compound & space group & system & functional & result \\
\hline
CuAu-ordered In0.5Ga0.5P & - & - & r²SCAN+D3(BJ)-ATM & volume 22.7 A^3/atom \\
zirconium molybdate & P-3m1, trigonal & Au replacing Mo, 16.7% Au-doped & r²SCAN+D3(BJ) & net spin magnetisation per cell 1 μB; largest single-site spin moment (m_max) 0.311 μB \\